Calculated properties

Task: estimate the r2SCAN+rVV10 with HSE06 band edges result for rhombohedral RbLaO₂(101̄4) with a rhombohedral Ni₃S₂(011̄2) overlayer (remark: this method failed a lab check: a barrier's change between two metals on one substrate).
Answer: φ_Bn 1.98 eV and φ_Bp 2.77 eV